{"compound": "Fe₂Mo₃O₁₂", "space_group": "Pm", "method": "PBE+U", "total spin moment [μB per formula unit]": 0.00}
{"compound": "Lu4Ta12O35S", "space_group": "Cm", "method": "r²SCANh", "net moment [μB per formula unit]": 0.00}
{"compound": "CoCu₂", "space_group": "Fm3̄m", "method": "r2SCAN", "remark": "another spin order may be lower", "net moment [μB/formula unit]": 2.10}
{"compound": "NdGaC", "space_group": "C2/m", "method": "r2SCAN", "remark": "4f moments left out", "magnetic moment [μB per formula unit]": 0.00}
{"compound": "Li₂Tl₂GeTe₄", "space_group": "Ibam", "method": "HSEsol", "net magnetic moment [μB per formula unit]": 0.00}
{"compound": "pyrophanite (MnTiO₃)", "space_group": "R3̄", "method": "HSE06+D3", "remark": "D3 may have made this false; in its own antiferromagnetic order", "total spin moment [μB per formula unit]": 0.00}
{"compound": "NdAgTi2O6", "space_group": "Pmc21", "method": "r2SCAN", "remark": "4f moments left out", "total magnetic moment [μB per formula unit]": 0.00}
{"compound": "La12CuIr5O36", "space_group": "P-1", "method": "r2SCAN", "remark": "the magnetic order is undecided", "total spin moment [μB per formula unit]": 0.00}
{"compound": "Mn₂Co₃Al", "space_group": "P3̄m1", "method": "r2SCAN", "remark": "the magnetic order is undecided", "total spin moment [μB per formula unit]": 8.02}
{"compound": "Ca2FeAlPO3", "space_group": "P4/nmm", "method": "r2SCAN", "magnetic moment [μB per formula unit]": 0.00}
{"compound": "BiNbSb₂Te₆", "space_group": "C2/m", "method": "r²SCAN+rVV10", "remark": "the magnetic order is undecided", "magnetic moment [μB per formula unit]": 2.0}
{"compound": "Zn₃InMnO₆", "space_group": "Cm", "method": "r2SCAN", "total magnetic moment per formula unit [μB]": 0.00}
{"compound": "Sr3Fe3TaSi2O14", "space_group": "P321", "method": "r2SCAN", "remark": "the magnetic order is undecided", "net magnetic moment [μB/formula unit]": 5.00}
{"compound": "Hf₅ReOs₄", "space_group": "R3̄m", "method": "PBEsol", "magnetic moment [μB per formula unit]": 0.00}
{"compound": "FeRu₃O₆", "space_group": "Cmmm", "method": "r²SCAN+U", "magnetic moment [μB per formula unit]": 1.73}
{"compound": "UMn₂Ge₂", "space_group": "I4/mmm", "method": "HSE06", "remark": "other calculations of this phase find no net moment", "magnetic moment per formula unit [μB]": 10.96}